Computed values

Compound, Space group, Functional, Remark, Result
Ga4AsPSb2, "Pm, No. 6", PBE, -, cell volume V 207.3 Å³; number of formula units Z 1
InCuS (indium copper sulfide), "Cmme, No. 67", PET-MAD-S 1.6 (machine-learned potential), doubtful: it relaxed to a cell whose proportions differ from the given one's by over 8%, cell volume V (12 atoms) 312.0 Å³
La6InSb, P4/mmm, r²SCAN, -, cell volume V 256.9 Å³; number of atoms in the cell 8
lithium tetraborate, "I41cd, No. 110", revPBE+D3, -, cell volume V (Z = 8) 917.3 Å³; volume per atom 8.820 Å³
MgCd2Se3, P63mc, AM05, -, cell volume V (12 atoms) 340.9 Å³
gallium oxyhydroxide, "R3m, No. 160", r²SCAN, -, cell volume V (hexagonal axes) 105.6 Å³; number of atoms in the cell 12
VFePd3Ni3, P-4m2, SevenNet-l3i5 (machine-learned potential), -, cell volume V (8 atoms) 103.0 Å³
CaTaNbCo3 intermetallic, "I4/mmm, No. 139", PBEsol, -, cell volume V 374.8 Å³; number of atoms in the cell 24
Co2Zn3Sb4 (cobalt zinc antimonide), "P-1, No. 2", r²SCAN+rVV10, -, cell volume V 1157 Å³; number of atoms in the cell 63; volume per atom 18.37 Å³
Nb3Sb (niobium antimonide), "Pm-3n, No. 223", r²SCAN, -, cell volume V 147.3 Å³; number of formula units Z 2
FeCoGaAl intermetallic, "Pmmm, No. 47", r²SCAN, -, cell volume V (Z = 1) 47.88 Å³
K2Be5P4, Cm, r²SCAN, -, cell volume V 447.0 Å³; number of atoms in the cell 22
Cu4In, P-6m2, PET-OMat-S (machine-learned potential), -, cell volume V 143.9 Å³; number of atoms in the cell 10; volume per atom 14.39 Å³
CsKTeBr4I2, I-4m2, r²SCAN, -, cell volume V (18 atoms) 712.4 Å³
berndtite (tin disulfide), "P-3m1, No. 164", PBEsol, -, cell volume V 70.08 Å³; number of atoms in the cell 3
FeB-type titanium monosilicide, -, PBEsol, -, cell volume V 116.4 Å³; number of formula units Z 4
Al5BP6, "P31m, No. 157", PBE, -, cell volume V (12 atoms) 229.4 Å³; volume per atom 19.12 Å³
SnSi2GeO8, "P-4m2, No. 115", rigid-ion Morse (force field), -, cell volume V 247.3 Å³; number of formula units Z 1
K2NiB2S5, P2/c, r²SCAN, -, cell volume V (Z = 2) 509.0 Å³
KMgBiBr6 (potassium magnesium bismuth bromide), "P312, No. 149", r²SCAN, -, cell volume V (Z = 1) 319.0 Å³; volume per atom 35.44 Å³
Nb2W2Ge3Si5, "P4mm, No. 99", PBEsol, -, cell volume V 173.4 Å³; number of atoms in the cell 12
chromium vanadate-III, -, PET-OMat-S (machine-learned potential), not the ground state, cell volume V (24 atoms) 294.1 Å³
Hf2TiRu intermetallic, "P4/mmm, No. 123", rSCAN, -, cell volume V 72.87 Å³; number of formula units Z 1
HgCd2Zn3Te6, P3m1, HISS+SOC, -, cell volume V (12 atoms) 378.1 Å³; volume per atom 31.51 Å³